Computed values

At the DFT-HSE06 level, SrAgCoF6 (strontium silver cobalt fluoride) (P42nm) shows a computed band gap of 2.42 eV. At the DFT-r2SCAN level, Ba5Si6 (Cmmm) shows a shear modulus of 23.5 GPa, a Young's modulus of 59.0 GPa, a Poisson ratio of 0.25, a density of 4.35 g/cm³, a hydrostatic bulk modulus of 40.0 GPa and a universal anisotropy index of 1.3.